Calculated properties

| Compound | Symmetry | Case | Method | Remark | Result |
|---|---|---|---|---|---|
| Np₂MnN₃ | Immm, no. 71 | - | r²SCAN | - | mean Bader basin volume (Mn) 10.8 Å³; mean Bader basin volume (Np) 16.9 Å³; mean Bader basin volume (N) 11.3 Å³ |
| RuIr | Pmmn | - | r²SCAN | - | interband ε2 (0.5 eV) 82; interband ε2 (0.75 eV) 51; interband ε2 (1 eV) 36; interband ε2 (1.25 eV) 43; interband ε2 (1.5 eV) 41; interband ε2 (2 eV) 40 |
| VMn₂Se₆ | C2/m, no. 12 | - | r²SCAN+rVV10 | - | field gradient Vzz (Mn) 0.86 ×10²¹ V/m²; field gradient's asymmetry (Mn) 0.71; quadrupole coupling size (Mn) 6.86 MHz; highest NQR line (Mn) 1.90 MHz; field gradient Vzz (V) -3.59 ×10²¹ V/m²; field gradient's asymmetry (V) 0.52 |
| PbAgCs₂F₆ | Fm3̄m, no. 225 | - | r²SCAN | - | permittivity at 633 nm (ε1) 0.49; permittivity at 633 nm (ε2) 0.14 |
| CuZn(110)/VSi-terminated A15-structured V₃Si(001) stack | - | - | r²SCAN+rVV10 | - | work of separation 3.32 J/m²; work of adhesion (at most twice the metal's surface energy) 3.23 J/m²; contact angle 0 degrees; spacing 2.08 Å |
| C₁₀H₂₂CoN₄O₁₆P₄ | P1̄, no. 2 | - | r²SCAN+U+rVV10 | - | distance to the next valence band of its spin 0.19 eV; distance to the valence top of the other spin 0.42 eV |
| Ti₃C₂ | C2/m, no. 12 | - | GGA-PBEsol | - | density of states within about 0.2 eV of the Fermi level 0.418 states/eV per atom |
| Sn₅CdTe₆ | C2/m, no. 12 | - | LDA | doubtful: it includes the strain energy of another functional's geometry | formation energy -0.24 eV/atom |
| Zn₄Fe₃ | P6₃/m, no. 176 | - | r²SCAN | - | net magnetic moment 1.11 μB/atom |
| WO₃ | P2₁/c, no. 14 | +2.4% [001]/[010] shear strain | GGA-PBEsol | - | lowest optical phonon at the zone centre (negative if imaginary) 40.24 cm⁻¹ |
| C₆H₆N₁₀O₁₀ | P2₁/c, no. 14 | - | HSE | - | calculated least direct gap 2.88 eV; calculated band gap with spin-orbit coupling 2.88 eV |
| Pd₈Sc | I4/mmm, no. 139 | - | r²SCAN | - | interband ε2 (3 eV) 15; interband ε2 (5 eV) 5.5 |
| NiSmP | P6₃/mmc, no. 194 | - | r²SCAN | - | nearest neighbours (Ni–P) 2.26 Å; nearest neighbours (Sm–Ni) 3.00 Å; nearest neighbours (Sm–P) 3.01 Å |
| Cu₂PtNi | C2/m, no. 12 | - | r²SCAN | - | formation energy -0.09 eV/atom |
| LaMn2SnBi5 | P4/mmm | - | r²SCAN+rVV10 | - | net magnetic moment 0.00 μB/atom |
| ZnAuTiMg | F4̄3m, no. 216 | - | r²SCAN | - | shear modulus 43.8 GPa; Young's modulus 116 GPa; Poisson ratio 0.33; density 8.43 g/cm³; hydrostatic bulk modulus 112 GPa; universal anisotropy index 3.0 |
| BiGdO₃ | Cm, no. 8 | (010) surface, Gd termination above 2 O, from the bulk band edges | r²SCAN | - | surface ionization energy 4.39 eV |
| monteponite (CdO) | - | -0.8% isotropic strain within the (001) plane | HSE | - | lowest optical phonon at the zone centre (negative if imaginary) 221.9 cm⁻¹ |
| Pd₂Fe | P3̄m1, no. 164 | - | r²SCAN | - | unscreened plasma energy of free electrons 6.65 eV; least unscreened plasma energy over polarisations 5.36 eV; plasmonic quality −ε1/ε2 at 633 nm 0.29; sunlight absorbed by an opaque piece 33 %; daylight through a 10 nm film 22 %; width of hyperbolic range 0.00 eV |
| Ga₄NP₂Bi | R3m, no. 160 | - | SevenNet-l3i5 (machine-learned potential) | doubtful: it relaxed to a cell whose proportions differ from the given one's by over 8%; without LO-TO splitting | highest zone-center phonon frequency 424 cm-1 |
| Al₃Ru₂La | Cmcm, no. 63 | - | r²SCAN | - | absorption of a small sphere in water (400 to 700 nm) 23 μm²/μm³; absorption of a small sphere in water (700 to 1350 nm) 5.9 μm²/μm³ |
| AgPt₆Ta | P4/mmm, no. 123 | - | r²SCAN | - | mean Bader charge (Ta) 1.91 e; mean Bader charge (Pt) -0.36 e; mean Bader charge (Ag) 0.27 e |
| HfZnSi2 | Cmcm | - | a learned potential, on a structure that the potential relaxed and DFT didn't | - | volume by a learned potential, on a structure that it relaxed and DFT didn't 16.43 Å³ per atom; formation energy by a learned potential, on a structure that it relaxed and DFT didn't -0.104 eV per atom; energy above rivals by a learned potential, on a structure that it relaxed and DFT didn't 332 meV per atom |
| Ni3Sn-type InTi₃ | - | +1% isotropic strain within the (0001) plane | LDA | - | calculated band gap 0.00 eV |